Tm5B2O6F9 (C2/c, no. 15); r²SCAN; rigidity modulus 63.7 GPa; modulus of elasticity in tension 166 GPa; Poisson's ratio ν 0.30; mass per unit volume 7.87 g/cm³; bulk modulus of elasticity 135 GPa; Ranganathan–Ostoja-Starzewski anisotropy index 0.53
Pt4Ca3Ge4 (Immm, no. 71); r²SCAN; rigidity modulus 52 GPa; modulus of elasticity in tension 136 GPa
TaHgS2 (R-3m, no. 166); r2SCAN+rVV10; rigidity modulus 20.9 GPa; modulus of elasticity in tension 52.9 GPa; Poisson's ratio ν 0.27; mass per unit volume 8.64 g/cm³; bulk modulus of elasticity 33.4 GPa; Ranganathan–Ostoja-Starzewski anisotropy index 8.1
AlHf2N MAX phase; r²SCAN; rigidity modulus 120 GPa; modulus of elasticity in tension 290 GPa
Ru2CaBaSi2 (P4mm, no. 99); r²SCAN; rigidity modulus 29.5 GPa; modulus of elasticity in tension 69.9 GPa; Poisson's ratio ν 0.18; mass per unit volume 5.15 g/cm³; bulk modulus of elasticity 18.8 GPa; Ranganathan–Ostoja-Starzewski anisotropy index 6.5
D022 Ni3W; r²SCAN; rigidity modulus 108 GPa; modulus of elasticity in tension 286 GPa
ScBi2AgS5 (Cmc2_1, no. 36); r²SCAN; rigidity modulus 13.0 GPa; modulus of elasticity in tension 34.9 GPa; Poisson's ratio ν 0.34; mass per unit volume 5.66 g/cm³; bulk modulus of elasticity 35.7 GPa; Ranganathan–Ostoja-Starzewski anisotropy index 3.6
AlY2Si (Pmc2_1, no. 26); r²SCAN; rigidity modulus 58.1 GPa; modulus of elasticity in tension 140 GPa; Poisson's ratio ν 0.21; mass per unit volume 4.12 g/cm³; bulk modulus of elasticity 79.5 GPa; Ranganathan–Ostoja-Starzewski anisotropy index 0.19